Within DFT-r2SCAN, Cr2Cs3F9 (P6_3/mmc, #194) is found to have a magnetic moment per formula unit of 0.00 μB.
TaZrCr2O8 (Cmmm, #65) was studied in DFT-r2SCAN, where its total spin moment equals 5.00 μB/formula unit.
Within LDA (VWN), Al2CuCo (P4/mmm, #123) is found to have a total magnetic moment of 0.00 μB per formula unit.
InKTe2 (I4/mcm, #140) was studied in DFT-PBE, where its net moment equals 0.00 μB/formula unit.
Within DFT-r2SCAN, Lu3Si3B2H (P-62m, #189) is found to have a net moment m per formula unit of 0.00 Bohr magnetons.
Within AM05+U+SOC, NiC2N2SeS (Cm) (remark: another spin order may be lower) is found to have a total spin moment of 1.99 μB/formula unit.
hafnium indium carbide MAX phase was studied in r²SCAN+rVV10, where its total magnetic moment equals 0.00 μB per formula unit.
Np2Tl5Cl12 (P1, #1) was studied in r²SCAN+U, where its total magnetic moment per formula unit equals 7.00 μB.
Ag2CoY3 (P4/mmm, #123) was studied in DFT-r2SCAN (remark: another spin order may be lower), where its net moment equals 0.67 μB/formula unit.
IrFeO4 (P2/c, #13) was studied in r²SCAN+U, where its net moment m per formula unit equals 3.1 Bohr magnetons.
cubic spinel V2CdO4 was studied in TASK (remark: not the ground state), where its net moment equals 4.00 μB/formula unit.
In2BiYO6 (P2_1/m, #11) was studied in r²SCAN+rVV10, where its total spin moment equals 0.00 μB per formula unit.
Within r²SCAN+rVV10, PuRb2HCl6 (P-1, #2) is found to have a magnetic moment of 5.0 μB per formula unit.
Within r²SCANh, Mg3K2H8 (Cmmm, #65) is found to have a total magnetic moment of 0.00 μB/formula unit.
Co2O3 (cobaltic oxide) (R-3, #148) was studied in r²SCAN+U, where its total magnetic moment equals 4.0 μB per formula unit.
InSc3C2 (P6_3/mmc, #194) was studied in DFT-r2SCAN, where its total magnetic moment per formula unit equals 0.00 μB.
NaMnZnAs2 (I-4m2) was studied in DFT-r2SCAN, where its total spin moment equals 4.0 μB per formula unit.
CuCo (P-6m2, #187) was studied in DFT (LDA), where its magnetic moment equals 1.37 μB per formula unit.
Pd2NiTe2 (Ibam, #72) was studied in DFT-r2SCAN, where its magnetic moment per formula unit equals 0.00 μB.
Within DFT-r2SCAN, AlMg4La5 (P4/mmm, #123) is found to have a total magnetic moment of 0.44 μB/formula unit.
Within DFT-r2SCAN, GaCu2BS4 (I-4, #82) is found to have a total spin moment of 0.00 μB/formula unit.
Within vdW-DF-cx, Ir8Fe (I4/mmm, #139) is found to have a net magnetic moment of 1.46 μB per formula unit.
Al5Co3Ru2 (P-6m2, #187) was studied in DFT (LDA) (remark: another spin order may be lower), where its total spin moment equals 1.30 μB/formula unit.
Mg3CaSe4 (P4/mmm, #123) was studied in r²SCAN+rVV10, where its total spin moment equals 0.00 μB per formula unit.
Within DFT-r2SCAN, CoFe4Cr (F-43m, #216) (remark: another spin order may be lower) is found to have a magnetic moment of 15.31 μB per formula unit.
CuPd4Mn (P-1, #2) was studied in DFT-HSE06, where its magnetic moment equals 0.00 μB per formula unit.
Within DFT-r2SCAN, AlF (P4/mmm) is found to have a net magnetic moment of 0.00 μB per formula unit.
Within DFT-r2SCAN, CoMo (Pm-3m, #221) (remark: another spin order may be lower) is found to have a magnetic moment per formula unit of 2.53 μB.
GaFe4Sb (P-62m, #189) was studied in DFT-r2SCAN, where its total spin moment equals 10.18 μB/formula unit.
Within DFT-r2SCAN, olivine-type Mg2GeS4 is found to have a magnetic moment per formula unit of 0.00 μB.
L10 CoPt (P4/mmm) was studied in DFT-r2SCAN, where its total magnetic moment per formula unit equals 2.42 μB.
RuCo2Cu2Al5 (Amm2) was studied in DFT-HSE06 (remark: another spin order may be lower), where its total magnetic moment equals 2.79 μB per formula unit.